formula, symmetry, theory, remark, result
disodium molybdate (Na₂MoO₄), P1̄, r2SCAN meta-GGA, -, unit-cell volume (Z = 6) 718.2 Å³; volume per atom 17.10 Å³
K₃Mo₄O₁₂, Im3̄m, r2SCAN meta-GGA, -, unit-cell volume 469.3 Å³; number of atoms in the cell 38
RbTlBi₂O₄, C2, DFT-LDA, doubtful: it relaxed to a cell whose proportions differ from the given one's by over 8%, unit-cell volume 313.4 Å³; number of formula units Z 2
NaICl₂, R3̄m, DFT (PBEsol), -, "unit-cell volume (hexagonal axes, Z = 3) 351.7 Å³"
K4AgAuP2, C2/m, r²SCAN+rVV10, -, unit-cell volume (Z = 2) 435.7 Å³
Ag₂CuPSe₄, I4̄, PET-MAD-S 1.6 (machine-learned potential), -, unit-cell volume 374.0 Å³; number of formula units Z 2
Sb₃Te₂, R3̄m, r²SCAN+rVV10, -, "unit-cell volume (hexagonal axes, 15 atoms) 470.1 Å³; volume per atom 31.34 Å³"
KAsSeO₆, P312, r2SCAN meta-GGA, -, unit-cell volume 122.1 Å³; number of atoms in the cell 9
CuAl₃, C2/m, DFT (PBEsol), -, unit-cell volume (Z = 2) 117.9 Å³; volume per atom 14.74 Å³
Pd2ZrGa, Fm-3m, r2SCAN meta-GGA, -, unit-cell volume (Z = 4) 264.5 Å³
Lu2TeS, R3m, PET-MAD-S 1.6 (machine-learned potential), -, unit-cell volume (hexagonal axes) 277.2 Å³; number of formula units Z 3
Mg3SeTe2, P-3m1, MACE-MPA-0 (machine-learned potential), -, unit-cell volume 147.8 Å³; number of formula units Z 1
Zr2S2SeTe, P3m1, r²SCAN+rVV10, -, unit-cell volume (6 atoms) 152.9 Å³
Ac₂Si₂S₇, Pc, r2SCAN meta-GGA, -, unit-cell volume (Z = 4) 1071 Å³
ZrNb₂MoSi₄, R3̄m, r2SCAN meta-GGA, -, "unit-cell volume (hexagonal axes, 24 atoms) 413.0 Å³"
Fr₂HfCl₆, P3̄m1, HSEsol, -, unit-cell volume (9 atoms) 283.0 Å³; volume per atom 31.44 Å³
Ta3Ag2, I4/mmm, DFT (PBEsol), -, unit-cell volume (Z = 2) 171.7 Å³
MgAlNO, Pmc2₁, MACE-MPA-0 (machine-learned potential), -, unit-cell volume 90.75 Å³; number of formula units Z 2
ZnBeS₂, Pmc2₁, r2SCAN meta-GGA, -, unit-cell volume 135.0 Å³; number of formula units Z 2
NaMnAs, P4/nmm, r2SCAN meta-GGA, -, unit-cell volume 123.0 Å³; number of formula units Z 2
nickel monosilicide (NiSi), C2, DFT (PBEsol), -, unit-cell volume (Z = 8) 179.0 Å³; volume per atom 11.19 Å³
Nb₂SiS, Imm2, SevenNet-0 (machine-learned potential), -, unit-cell volume 131.9 Å³; number of formula units Z 2
BiMnIn₂Se₆, C2/c, r²SCAN+rVV10, -, unit-cell volume (Z = 4) 1084 Å³
TlScO₂, R3̄m, r2SCAN meta-GGA, -, unit-cell volume (hexagonal axes) 175.1 Å³; number of formula units Z 3; volume per atom 14.59 Å³